We ran HSE06+SOC on ScIrGe (space group Pnma) and found that its undoped a-axis Seebeck coefficient at 300 K is -57 μV K⁻¹, its undoped a-axis Seebeck coefficient at 600 K is -104 μV K⁻¹, its undoped a-axis Seebeck coefficient at 900 K is -134 μV K⁻¹, its thermoelectric power of the undoped crystal parallel to the b axis at 300 K is -35 μV K⁻¹, its thermoelectric power of the undoped crystal parallel to the b axis at 600 K is -40 μV K⁻¹ and its thermoelectric power of the undoped crystal parallel to the b axis at 900 K is -38 μV K⁻¹.